Computed values

Calculations on a random substitutional alloy of WxMo1−xSi2 (x = 0.476) (space group I4/mmm, tetragonal) with r2SCAN yield a heat of mixing of -0.9 meV atom⁻¹, a regular-solution coefficient of the mixing energy of -0.011 eV per shared site, a density ρ of 8.02 g/cm3 and an excess volume relative to Vegard's law of 0.0 %.